1. Au2InBi in Pmmn: HSE06 hybrid DFT theoretical band gap with spin-orbit coupling 0.00 eV
2. Si0.969C0.031 in Fd-3m, random alloy: HSE06 hybrid DFT theoretical band gap with spin-orbit coupling 1.11 eV, theoretical gap bowing 5.26 eV